DFT results

Calculations on La3Pt4As2 (C2/m) with r²SCAN yield a heat of formation of -1.34 eV per atom.